{"formula": "Sc4SeS2", "sg": "R-3m", "case": "(10-17) surface", "xc": "r²SCAN", "remark": "on (10−17), next to Sc", "activation barrier E_a for NH3(ads) dissociation calculated with the r2SCAN functional [eV]": 0.64, "dissociative chemisorption energy of NH3 with fragments on neighbouring sites at the r²SCAN level [eV]": -2.84, "transition-state energy E_TS for dissociative adsorption of NH3 (r²SCAN) [eV]": -0.352}